DFT results

Compound & Symmetry & Functional & Result \\
\hline
Ni(PF$_{6}$)$_{2}$ & P$\bar{1}$ & r2SCAN+U+rVV10 & formation energy relative to the convex hull 21 meV/atom; ρ$_{calc}$ 3.59 g/cc \\
C9H4Cl6O4 & P21 & r2SCAN+rVV10 & energy offset between the first and second valence bands 0.00 eV \\